| compound | symmetry | case | functional | phonon thermal conductivity κph in grains of size 100 nm [W/(m K)] | constant-volume heat capacity [MJ/(m³ K)] |
|---|---|---|---|---|---|
| CsNp(PO4)2 | P-3 | at 300 K | r2SCAN meta-GGA | 1.0 | 1.65 |